Task: estimate the DFT (r2SCAN) result for Zr2Co3Si5 in Ibam.
Answer: mean E_vac for a set of vacancies 1.73 eV